Simulation summary

- Ni3GeTe2 (P63/mmc): r²SCAN+rVV10 unit cell volume 217.4 Å³, number of formula units Z 2, volume per atom 18.12 Å³
- Pb3 S4 Sn1 (Amm2): r²SCAN+rVV10 unit cell volume 404.7 Å³, number of formula units Z 2, volume per atom 25.30 Å³
- Pb4 S5 Zn1 (R$\bar{3}$m): DFT (PBEsol) unit cell volume (hexagonal axes) 705.3 Å³, number of atoms in the cell 30
- In5As3Se3 (Pmm2): HSEsol conventional cell volume 315.7 Å³, number of atoms in the cell 11
- ZnSnAsP (Cc): r²SCAN+rVV10 conventional cell volume (Z = 4) 377.8 Å³, volume per atom 23.61 Å³
- cubic zirconia: rigid-ion Morse (force field) unit cell volume 132.1 Å³, number of atoms in the cell 12
- Ga1 H4 Li1 O4 (P2/m): PBE+D3(BJ) volume of the unit cell (Z = 1) 76.20 Å³
- Zr3Si2 (P4/mbm): DFT (PBEsol) unit cell volume (10 atoms) 182.0 Å³
- N2 Nb1 Zr1 (I4$_{1}$/amd): PET-OMAD-S (machine-learned potential) unit cell volume 177.9 Å³, number of formula units Z 4
- Au1 Ge1 La2 (Fm$\bar{3}$m): DFT (PBEsol) cell volume 410.1 Å³, number of formula units Z 4
- Bi2 S6 Sn1 Zr1 (P2$_{1}$/m): r²SCAN+rVV10 unit cell volume 512.2 Å³, number of atoms in the cell 20
- C15 SrPd$_{2}$: DFT (PBE) cell volume V (24 atoms) 496.6 Å³, volume per atom 20.69 Å³
- B2 C3 O3 Zn6 (Pmm2): DFT-LDA unit cell volume (14 atoms) 153.6 Å³
- La1 P2 Ti1 (R$\bar{3}$m): DFT (r2SCAN) cell volume V (hexagonal axes, Z = 3) 248.1 Å³, volume per atom 20.68 Å³
- Au1 Ba1 Cd3 (I4mm): MS0 unit cell volume (10 atoms) 268.0 Å³
- niobium disulfide (NbS$_{2}$) (P4$_{2}$/mnm): PET-OMAD-S (machine-learned potential) cell volume 117.6 Å³, number of formula units Z 2